When ZrTiW$_4$ [#216] is calculated with r²SCAN, the shear modulus is 94 GPa and the Young's modulus is 248 GPa.
We ran r2SCAN+U on CuFeO$_2$ [#199] and found that its shear modulus is 16 GPa and its Young's modulus is 46 GPa.
We ran r²SCAN on Sc$_5$Zn$_2$Sn [#140] and found that its shear modulus is 47.1 GPa, its Young's modulus is 117 GPa, its Poisson ratio is 0.24, its density is 4.62 g/cm³, its hydrostatic bulk modulus is 74.7 GPa and its universal anisotropy index is 0.30.
We ran r2SCAN+rVV10 on (XeF$_2$)(N$_2$O$_4$) [#2] and found that its shear modulus is 8.7 GPa, its Young's modulus is 21.7 GPa, its Poisson ratio is 0.25, its density is 3.18 g/cm³, its hydrostatic bulk modulus is 13.7 GPa and its universal anisotropy index is 1.4.
We ran r²SCAN on TeO$_2$ [#46] and found that its shear modulus is 24.0 GPa, its Young's modulus is 58.2 GPa, its Poisson ratio is 0.21, its density is 5.22 g/cm³, its hydrostatic bulk modulus is 28.9 GPa and its universal anisotropy index is 3.3. In experiments on TeO2 (P41212), the Young's modulus is 45 GPa, the Poisson's ratio is 0.33 and the density is 5.9 g/cm³. In experiments on TeO2 (paratellurite, P41212), the shear modulus is 19 GPa (298 K, isotropic average) and the bulk modulus is 45 GPa (298 K, adiabatic).
We ran r2SCAN+rVV10 on C$_{13}$H$_{18}$N$_2$O$_7$ [#1] and found that its shear modulus is 6.9 GPa, its Young's modulus is 18.1 GPa, its Poisson ratio is 0.31, its density is 1.52 g/cm³, its hydrostatic bulk modulus is 14.6 GPa and its universal anisotropy index is 3.9.
When Ca$_2$CrO$_4$Cl [#57] is calculated with r2SCAN+U, the shear modulus is 38.8 GPa, the Young's modulus is 96.6 GPa, the Poisson ratio is 0.25, the density is 3.17 g/cm³, the hydrostatic bulk modulus is 62.8 GPa and the universal anisotropy index is 0.29.
When PtCuAu$_2$ [#123] is calculated with r²SCAN, the shear modulus is 35.7 GPa, the Young's modulus is 100 GPa, the Poisson ratio is 0.41, the density is 17.4 g/cm³, the hydrostatic bulk modulus is 181 GPa and the universal anisotropy index is 1.9.
When Ag$_3$Ge$_5$P$_6$ [#217] is calculated with r²SCAN, the shear modulus is 40.7 GPa, the Young's modulus is 103 GPa, the Poisson ratio is 0.27, the density is 5.21 g/cm³, the hydrostatic bulk modulus is 73.4 GPa and the universal anisotropy index is 0.54.
We ran r²SCAN on Y$_6$CuS$_5$ [#12] and found that its shear modulus is 52.6 GPa, its Young's modulus is 131 GPa, its Poisson ratio is 0.25, its density is 4.86 g/cm³, its hydrostatic bulk modulus is 86.0 GPa and its universal anisotropy index is 0.77.
When HfPtGa [#190] is calculated with r²SCAN, the shear modulus is 87.7 GPa, the Young's modulus is 226 GPa, the Poisson ratio is 0.29, the density is 14.3 g/cm³, the hydrostatic bulk modulus is 179 GPa and the universal anisotropy index is 0.11.
We ran r²SCAN on B$_3$NO$_6$ [#1] and found that its shear modulus is 10 GPa and its Young's modulus is 24 GPa.
When VCo$_3$Be$_2$ [#164] is calculated with r²SCAN, the shear modulus is 140 GPa and the Young's modulus is 348 GPa.
When NiGe [#129] is calculated with r²SCAN, the shear modulus is 51.6 GPa, the Young's modulus is 139 GPa, the Poisson ratio is 0.35, the density is 8.41 g/cm³, the hydrostatic bulk modulus is 146 GPa and the universal anisotropy index is 6.5.
When NaH3Se2O6 [P21/c] is calculated with r²SCAN, the shear modulus is 14.3 GPa, the Young's modulus is 35.2 GPa, the Poisson ratio is 0.23, the density is 3.24 g/cm³, the hydrostatic bulk modulus is 19.5 GPa and the universal anisotropy index is 1.4. When NaH3Se2O6 (P21/c) is measured, the density is 3.18 g/cm³ (298 K, X-ray density, X-ray diffraction).
When BaIrPtGa2 [P4/nmm] is calculated with r²SCAN, the shear modulus is 36.3 GPa, the Young's modulus is 96.4 GPa, the Poisson ratio is 0.33, the density is 10.7 g/cm³, the hydrostatic bulk modulus is 92.8 GPa and the universal anisotropy index is 0.14.